Computed values

With PET-OMat-S+D3(BJ) (machine-learned potential), we obtain for a sheet of BiSbSe3 (two layers, parallel, Se over a deeper Se) a binding energy of the two layers of 0.363 J/m².

Calculations on a nanosheet of Sb₂SnTe₄ (two layers, parallel, Te over Sb) with rVV10 yield a binding energy of the two layers of 0.378 J/m².